1. Mg2STe in R3m: PBEsol unit-cell volume (hexagonal axes) 330.4 Å³, number of formula units Z 3, volume per atom 27.54 Å³